First-principles data

DFT (LDA) run on Zn3Mg3Se4Te2 (P3m1) (remark: doubtful: it includes the strain energy of another functional's geometry) finished: ΔEf = -0.81 eV atom⁻¹
RPA@r2SCAN run on YPt2B2C (I4/mmm) finished: ΔEf = -0.64 eV atom⁻¹
DFT (r2SCAN) run on InTi5 (Cmmm) finished: ΔEf = -0.12 eV atom⁻¹
DFT (r2SCAN) run on LiCuAl7O14H5 (R3m) finished: ΔEf = -2.51 eV atom⁻¹
DFT-PBEsol run on GaScZnSe2STe (P1) finished: ΔEf = -0.81 eV atom⁻¹
DFT-PBEsol run on SrMg2S3 (P-3m1) finished: ΔEf = -1.67 eV atom⁻¹
DFT (r2SCAN) run on RbAsP2O7 (P-1) finished: ΔEf = -2.12 eV atom⁻¹
optPBE-vdW run on Pb3SnO6 (R3) finished: ΔEf = -1.37 eV atom⁻¹
DFT (r2SCAN) run on MnLi2Cl4 (Cmmm) finished: ΔEf = -1.88 eV atom⁻¹
DFT (r2SCAN) run on Cu5PSe4Cl2 (Amm2) finished: ΔEf = -0.29 eV atom⁻¹
DFT (r2SCAN) run on Ti3V (Cmcm) finished: ΔEf = -0.01 eV atom⁻¹
DFT-PBEsol run on Cd5STeSe3 (Cm) finished: ΔEf = -0.42 eV atom⁻¹
hybrid DFT (HSE06) run on CsSbTeO6 (P312) finished: ΔEf = -1.36 eV atom⁻¹
DFT-PBEsol run on rhombohedral Lu6MoO12 (R-3) finished: ΔEf = -3.31 eV atom⁻¹
r2SCAN+rVV10 run on YbFrS2 (R-3m) finished: ΔEf = -1.89 eV atom⁻¹
DFT (r2SCAN) run on In2Au2Mg2Ca (R-3m) finished: ΔEf = -0.53 eV atom⁻¹